## LaNi4In [F-43m]
r²SCAN results
conventional cell volume (24 atoms): 363.8 Å³
volume per atom: 15.16 Å³

## δ1-MoN
GGA-PBEsol results
cell volume V (Z = 1): 19.80 Å³

## Br1 Cl3 Cs3 I1 Na2 [No. 119]
GGA-PBEsol results
cell volume: 808.9 Å³
number of atoms in the cell: 20

## Al1 Sc1 Si1 [No. 187]
GGA-PBEsol results
unit cell volume (3 atoms): 52.15 Å³
volume per atom: 17.38 Å³

## Zn2Ge2TeSe [Pm]
GGA-PBEsol results
cell volume V: 123.7 Å³
number of atoms in the cell: 6

## O3-KCrO2
r²SCAN+U+rVV10 results
conventional cell volume (hexagonal axes, Z = 3): 142.3 Å³

## Cs3 O6 Te2 Tl1 [No. 156]
HSE results
conventional cell volume (12 atoms): 310.7 Å³
volume per atom: 25.89 Å³

## La2 Mo1 N4 Ti1 [No. 187]
GGA-PBE results
cell volume (Z = 1): 104.3 Å³
volume per atom: 13.04 Å³

## CoNi3Si8 [Pm-3m]
SevenNet-l3i5 (machine-learned potential) results
unit-cell volume: 157.9 Å³
number of atoms in the cell: 12

## C2 Hf5 N4 Ti3 [No. 1]
r²SCAN results
unit cell volume (14 atoms): 176.9 Å³

## Ba2YTaO6 [I4/m]
GGA-PBEsol results
volume of the unit cell: 296.0 Å³
number of atoms in the cell: 20

## V1 W3 [No. 71]
r²SCAN results
unit-cell volume (8 atoms): 122.2 Å³

## Br3 Cl9 Cs4 Sb2 [No. 35]
HSEsol results
conventional cell volume (36 atoms): 1179 Å³

## Nb2VC2 [C2/m]
r²SCAN results
unit-cell volume (20 atoms): 244.4 Å³
volume per atom: 12.22 Å³

## Au5 Fe1 Pd6 [No. 65]
r²SCAN results
cell volume (24 atoms): 379.7 Å³

## YScGaN3 [P3m1]
GGA-PBEsol results
volume of the conventional unit cell (Z = 1): 69.48 Å³

## At2 Pb1 [No. 166]
DFT-LDA results
unit cell volume (hexagonal axes, Z = 6): 749.5 Å³

## Ba(OH)2·H2O [No. 44]
r²SCAN+rVV10 results
cell volume V (16 atoms): 164.6 Å³
volume per atom: 10.29 Å³

## Al1 In1 Sb2 [No. 115]
r²SCAN results
conventional cell volume: 128.9 Å³
number of formula units Z: 1

## Cd2 Hg1 S1 Te3 Zn1 [No. 38]
r²SCAN results
volume of the conventional unit cell: 495.7 Å³
number of formula units Z: 2

## orthorhombic perovskite SrRuO3
GGA-PBEsol results
volume of the unit cell: 236.7 Å³
number of formula units Z: 4

## Co3 Ni2 Ru1 Sc6 [No. 107]
r²SCAN results
volume of the unit cell: 376.0 Å³
number of atoms in the cell: 24

## Br1 Cl3 K2 Pd1 [No. 38]
HSE results
volume of the unit cell (14 atoms): 441.3 Å³

## Al3 As5 In2 [No. 119]
PET-MAD-S 1.6 (machine-learned potential) results
unit cell volume: 499.7 Å³
number of formula units Z: 2
volume per atom: 24.98 Å³

## Co1 Nb4 Ni3 Si4 [No. 6]
GGA-PBEsol results
cell volume V (Z = 1): 158.1 Å³

## C3IN [P21/m]
LDA+SOC results
conventional cell volume (10 atoms): 190.0 Å³

## Ni1 O6 Te1 Ti1 [No. 146]
r²SCAN+U results
cell volume V (hexagonal axes): 302.4 Å³
number of formula units Z: 3
volume per atom: 11.20 Å³

## Cu1 Li1 O28 Rb2 Ta8 Y4 [No. 5]
HSE results
cell volume (88 atoms): 1237 Å³
volume per atom: 14.06 Å³

## TlAs [R-3m]
GGA-PBE results
unit cell volume (hexagonal axes, Z = 6): 330.4 Å³

## C3N2H4I [C2/m]
r²SCAN+D4 results
volume of the unit cell: 500.0 Å³
number of atoms in the cell: 40
volume per atom: 12.50 Å³

## Al4 Ru1 [No. 187]
GGA-PBEsol results
conventional cell volume: 153.2 Å³
number of formula units Z: 2

## Ge1 Ir1 [No. 62]
PET-OMat-S (machine-learned potential) results
volume of the conventional unit cell (8 atoms): 128.1 Å³